Calculated properties

At the DFT (r2SCAN) level, orthorhombic SnMgCa₃ (space group Cmcm) shows a plasma frequency of 2.88 eV, a rms Fermi velocity of 4.66 ×10⁵ m/s, a resistivity times mean free path of 28.9 ×10⁻¹⁶ Ω m², a lowest plasma frequency of 1.97 eV, a highest plasma frequency of 3.33 eV and a resistivity times mean free path along best axis of 21.6 ×10⁻¹⁶ Ω m².

According to DFT (r2SCAN), tetragonal Al₄Ga₃ZnSr₂ (space group P-4m2) has a plasma frequency of 4.02 eV, a rms Fermi velocity of 7.66 ×10⁵ m/s, a resistivity times mean free path of 25.7 ×10⁻¹⁶ Ω m², a lowest plasma frequency of 1.67 eV, a highest plasma frequency of 4.77 eV and a resistivity times mean free path along best axis of 18.7 ×10⁻¹⁶ Ω m².

At the DFT (r2SCAN) level, tetragonal Ag₁₃Mg₃ (space group P4mm) shows a plasma frequency of 7.23 eV, a rms Fermi velocity of 11.8 ×10⁵ m/s, a resistivity times mean free path of 11.5 ×10⁻¹⁶ Ω m², a lowest plasma frequency of 6.41 eV, a highest plasma frequency of 7.60 eV and a resistivity times mean free path along best axis of 10.6 ×10⁻¹⁶ Ω m².

At the DFT (r2SCAN) level, tetragonal Zn₃Co (space group I4/mmm) shows a plasma frequency of 1.73 eV, a rms Fermi velocity of 3.38 ×10⁵ m/s, a resistivity times mean free path of 61.1 ×10⁻¹⁶ Ω m², a lowest plasma frequency of 1.62 eV, a highest plasma frequency of 1.94 eV and a resistivity times mean free path along best axis of 50.6 ×10⁻¹⁶ Ω m².

At the DFT (r2SCAN) level, La8Au2Si (space group C2/m) shows a plasma frequency of 2.38 eV, a rms Fermi velocity of 2.69 ×10⁵ m/s, a resistivity times mean free path of 25.3 ×10⁻¹⁶ Ω m², a lowest plasma frequency of 2.15 eV, a highest plasma frequency of 2.50 eV and a resistivity times mean free path along best axis of 23.3 ×10⁻¹⁶ Ω m².

At the DFT (r2SCAN) level, tetragonal Tl₃Tb₅ (space group I4/mcm) shows a plasma frequency of 1.92 eV, a rms Fermi velocity of 2.85 ×10⁵ m/s, a resistivity times mean free path of 44.7 ×10⁻¹⁶ Ω m², a lowest plasma frequency of 1.34 eV, a highest plasma frequency of 2.73 eV and a resistivity times mean free path along best axis of 26.2 ×10⁻¹⁶ Ω m².

At the DFT (r2SCAN) level, monoclinic Th₄P₃N₂ (space group C2/m) shows a plasma frequency of 2.16 eV, a rms Fermi velocity of 3.55 ×10⁵ m/s, a resistivity times mean free path of 39.9 ×10⁻¹⁶ Ω m², a lowest plasma frequency of 1.32 eV, a highest plasma frequency of 2.94 eV and a resistivity times mean free path along best axis of 23.3 ×10⁻¹⁶ Ω m².

At the DFT (r2SCAN) level, tetragonal Ga₃Au₄La₂Sb (space group P-4m2) shows a plasma frequency of 4.32 eV, a rms Fermi velocity of 6.10 ×10⁵ m/s, a resistivity times mean free path of 17.4 ×10⁻¹⁶ Ω m², a lowest plasma frequency of 3.20 eV, a highest plasma frequency of 4.78 eV and a resistivity times mean free path along best axis of 14.4 ×10⁻¹⁶ Ω m².

According to DFT (r2SCAN), orthorhombic AuCaSrSi₃ (space group Fmmm) has a plasma frequency of 1.89 eV, a rms Fermi velocity of 5.12 ×10⁵ m/s, a resistivity times mean free path of 71.4 ×10⁻¹⁶ Ω m², a lowest plasma frequency of 1.49 eV, a highest plasma frequency of 2.38 eV and a resistivity times mean free path along best axis of 46.8 ×10⁻¹⁶ Ω m².

According to r2SCAN+rVV10, orthorhombic Bi₂SnIn₆ (space group Amm2) has a plasma frequency of 4.79 eV, a rms Fermi velocity of 7.86 ×10⁵ m/s, a resistivity times mean free path of 18.1 ×10⁻¹⁶ Ω m², a lowest plasma frequency of 4.59 eV, a highest plasma frequency of 4.90 eV and a resistivity times mean free path along best axis of 16.9 ×10⁻¹⁶ Ω m².

At the DFT (r2SCAN) level, tetragonal Ga₂IrRhLi₄ (space group P-4m2) shows a plasma frequency of 5.91 eV, a rms Fermi velocity of 7.78 ×10⁵ m/s, a resistivity times mean free path of 11.4 ×10⁻¹⁶ Ω m², a lowest plasma frequency of 5.71 eV, a highest plasma frequency of 6.00 eV and a resistivity times mean free path along best axis of 10.8 ×10⁻¹⁶ Ω m².

At the r2SCAN+rVV10 level, tetragonal UHg₂Cl₅ (space group I4/mmm) shows a plasma frequency of 2.83 eV, a rms Fermi velocity of 7.57 ×10⁵ m/s, a resistivity times mean free path of 58.6 ×10⁻¹⁶ Ω m², a lowest plasma frequency of 0.17 eV, a highest plasma frequency of 4.90 eV and a resistivity times mean free path along best axis of 19.7 ×10⁻¹⁶ Ω m².